First-principles data

Compound, Symmetry, System, Functional, Result, measured
C12H13NO, P21, -, HSE06, theoretical energy gap 2.8 eV, -
B2 PdCu, Pm-3m, -, r2SCAN, lattice parameter along the a axis 2.979 Å, a = 2.99 Å (CsCl type)
marcasite-type osmium ditelluride, -, positive charge carriers (holes), HSE06 with spin–orbit coupling, peak thermoelectric power factor per relaxation time at room temperature for a thermopower magnitude of 100 μV/K or more 5.3 ×10¹⁰ W/(m K² s), -
BaSiTeO6, "P-31c, no. 163", -, r2SCAN, ∂E_g/∂p 48.1 meV/GPa; theoretical change in band gap per unit volumetric strain -5.31 eV; theoretical derivative of the smallest direct gap with respect to ln V -6.14 eV; bulk modulus under hydrostatic loading 110 GPa, -
TlTiSbO6, "P312, no. 149", -, r2SCAN, ΔE_hull 31 meV/atom; cohesive energy per atom 4.84 eV atom⁻¹; volumetric mass density 7.07 g/cc; energy of formation including the spin-orbit interaction -1.891 eV atom⁻¹, -
Sc4Pt2Ag3, P-3m1, -, r2SCAN, unscreened free-carrier plasma energy ħω_p 3.36 eV; minimum unscreened ħω_p over polarizations 2.57 eV; lowest plasmon excitation energy 11.79 eV; plasmonic figure of merit −ε′/ε″ at 633 nm 0.73; absorptance averaged over the solar spectrum in the opaque limit 39 %; visible light transmittance of a 10 nm film 45 %, -
Fm-3m NaCl(100) on P63/mmc WSe2(0001), -, -, r2SCAN+rVV10, interfacial work of separation 0.238 J m-2; d_min (film–substrate) 3.62 Å; interface dipole (ID) -0.0338 eV, -
MnGa, "P2_13, no. 198", at p = 5 GPa, SCAN, electronic density of states near the Fermi level (within about 0.2 eV) 0.597 states/eV per atom; spin polarisation near the Fermi level -74.05 %; largest local magnetic moment (spin contribution) 3.217 μ_B, -